{"compound": "BiCd2Br", "space_group": "P3m1", "method": "SevenNet-0 (machine-learned potential)", "unit cell volume [Å³]": 151.6, "number of atoms in the cell": 4}
{"compound": "Cd3MgS4", "space_group": "C2/m", "method": "PBEsol", "cell volume [Å³]": 306.5, "number of atoms in the cell": 16}
{"compound": "InAl6Sb7", "space_group": "R3m", "method": "PET-OMat-S+D3(BJ) (machine-learned potential)", "cell volume (hexagonal axes, Z = 3) [Å³]": 1256}
{"compound": "Bi2Mg2Si2O9", "space_group": "Pbam", "method": "r2SCAN", "unit cell volume (Z = 2) [Å³]": 379.2}
{"compound": "rutile germanium dioxide", "method": "r2SCAN+U", "cell volume (Z = 2) [Å³]": 55.86}
{"compound": "GaZnMg", "space_group": "P4/nmm", "method": "PBEsol", "unit cell volume (6 atoms) [Å³]": 105.4, "volume per atom [Å³]": 17.57}
{"compound": "Al2GaEuAs", "space_group": "P3m1", "method": "MACE-MPA-0 (machine-learned potential)", "conventional cell volume (5 atoms) [Å³]": 114.3, "volume per atom [Å³]": 22.87}
{"compound": "AlN2O6F", "space_group": "Cmcm", "method": "r2SCAN+rVV10", "conventional cell volume [Å³]": 448.8, "number of atoms in the cell": 40}
{"compound": "AlGaRh2Ta2", "space_group": "P-6m2", "method": "r2SCAN", "cell volume V [Å³]": 90.74, "number of atoms in the cell": 6}
{"compound": "rock-salt calcium selenide", "space_group": "Fm-3m", "method": "MACE-MPA-0 (machine-learned potential)", "conventional cell volume [Å³]": 213.2, "number of formula units Z": 4}
{"compound": "Sb6O13", "space_group": "Cm", "method": "r2SCAN+D3", "cell volume [Å³]": 554.8, "number of formula units Z": 2}
{"compound": "CuCd2GaS4", "space_group": "I-42m", "method": "r2SCAN", "unit cell volume [Å³]": 349.7, "number of atoms in the cell": 16}